HSEsol predicts that rhombohedral Ba2AsCl (R-3m, no. 166) has a unit cell volume (hexagonal axes, 12 atoms) of 426.2 Å³.

DFT (r2SCAN) predicts that monoclinic intermetallic La2In2Ga (C2/m, no. 12) has a conventional cell volume (Z = 4) of 584.6 Å³.

DFT-PBEsol gives V2Se3 (R-3c) (remark: not the ground state; doubtful) a unit cell volume (hexagonal axes, 30 atoms) of 527.9 Å³.

hybrid DFT (HSE06) predicts that trigonal Mg3STe2 (P3m1, no. 156) has a cell volume of 355.9 Å³, a number of atoms in the cell of 12 and a volume per atom of 29.65 Å³.

r2SCAN+rVV10 gives rhombohedral ScAsSe2Te (R3m, no. 160) a unit cell volume (hexagonal axes) of 375.1 Å³, a number of atoms in the cell of 15 and a volume per atom of 25.00 Å³.

SevenNet-0 (machine-learned potential) gives monoclinic YAlGa6N8 (yttrium aluminum gallium nitride) (C2/m, no. 12) a volume of the unit cell (Z = 2) of 329.9 Å³.

optB86b-vdW predicts that hexagonal LiCl (lithium chloride) (P63mc, no. 186) has a unit cell volume of 81.48 Å³ and a number of formula units Z of 2.

DFT (LDA) predicts that orthorhombic AlGaO2 (aluminum gallium oxide) (Imm2, no. 44) has a unit-cell volume of 102.2 Å³ and a number of formula units Z of 2.

DFT-PBEsol gives tetragonal intermetallic Ir4PtAl5 (P4/mmm, no. 123) a cell volume V of 136.0 Å³, a number of formula units Z of 1 and a volume per atom of 13.60 Å³.

DFT-PBEsol predicts that siderite (FeCO3) has a cell volume V (hexagonal axes) of 282.0 Å³ and a number of atoms in the cell of 30.

DFT (r2SCAN) predicts that monoclinic AgCu3O4 (silver copper oxide) (P2/m, no. 10) has a unit cell volume of 187.4 Å³, a number of formula units Z of 2 and a volume per atom of 11.71 Å³.

DFT (r2SCAN) gives tetragonal CeRh2Si2 (cerium rhodium silicide) (I4/mmm, no. 139) a conventional cell volume (10 atoms) of 168.9 Å³ and a volume per atom of 16.89 Å³.

MS0 gives cubic intermetallic TiCu2Al (Fm-3m, no. 225) a unit cell volume (16 atoms) of 212.5 Å³.

DFT (r2SCAN) gives monoclinic Ba2Mg3F10 (barium magnesium fluoride) (C2/m, no. 12) a unit cell volume of 791.4 Å³, a number of atoms in the cell of 60 and a volume per atom of 13.19 Å³.

DFT-PBE gives hexagonal UAs (uranium arsenide) (P63/mmc, no. 194) a unit cell volume (Z = 2) of 100.3 Å³.

MACE-MPA-0 (machine-learned potential) gives tetragonal Ga4Zn2Rh8MgLi (I4/mmm, no. 139) a unit-cell volume of 444.4 Å³ and a number of atoms in the cell of 32.